Simulation summary

| Crystal | Space group | Theory | Vibrational free energy (50 K) [meV/atom] | Vibrational free energy (100 K) [meV/atom] | Vibrational free energy (200 K) [meV/atom] | Vibrational free energy (298 K) [meV/atom] | Vibrational free energy (600 K) [meV/atom] | Vibrational free energy (1000 K) [meV/atom] |
|---|---|---|---|---|---|---|---|---|
| half-Heusler ErNiSb | F-43m, no. 216 | r2SCAN meta-GGA | 26 | 22 | 0.0 | -32 | -175 | -425 |
| YCo4B4 (yttrium cobalt boride) | P42/nmc, no. 137 | r2SCAN meta-GGA | 66 | 65 | 57 | 41 | -43 | -209 |
| CrSnMoO6 | P42nm | r2SCAN+U | 75 | 74 | 68 | 55 | -19 | -171 |
| Bi2MgZrO6 (bismuth magnesium zirconium oxide) | R3, no. 146 | r2SCAN meta-GGA | 55 | 53 | 41 | 20 | -81 | -271 |
| VCr2Ga | Ama2 | r2SCAN meta-GGA | 37 | 35 | 21 | -4 | -121 | -335 |
| Y5Nb2O12 (yttrium niobium oxide) | C2/m, no. 12 | r2SCAN meta-GGA | 62 | 61 | 52 | 36 | -52 | -223 |
| ordered CdTe0.5Se0.5 | I-42d, no. 122 | r2SCAN+rVV10 | 19 | 11 | -19 | -61 | -233 | -521 |
| Mg(ClO4)2 | P21/c, no. 14 | r2SCAN meta-GGA | 95 | 93 | 84 | 68 | -11 | -165 |